Calculated properties

We ran r2SCAN on FeZrH6 (space group F-43m) and found that its total magnetic moment per atom is 0.00 μB per atom.

We ran r²SCAN+rVV10 on PdBa2F6 (space group Cmce) and found that its calculated bandgap energy is 2.04 eV.

When Ba2CoAs2 (space group C2/m) is calculated with r2SCAN, the largest atomic magnetic moment is 2.08 μB, the magnetization is 0.00 T and the energy change from FM to the most stable non-FM ordering is -48 meV per magnetic atom.

When Cs2GeH6 (space group Fm-3m) is calculated with PET-MAD-S 1.6+D3(BJ) (machine-learned potential), the heat of formation is -0.11 eV per atom.

When (C4H6O2)(Br2) (space group P-1) is calculated with r²SCAN+D4, the total magnetic moment per atom is 0.00 μB per atom.

When GaRu2Pa (space group P4/mmm) is calculated with r2SCAN, the V/N is 16.5 A^3/atom.

We ran r²SCAN+rVV10 on LaRuCH2 (space group P4/mmm) and found that its V/N is 11.5 A^3/atom.

When potassium gallium disulfide (space group C2/c) is calculated with r2SCAN, the heat of formation is -1.19 eV per atom.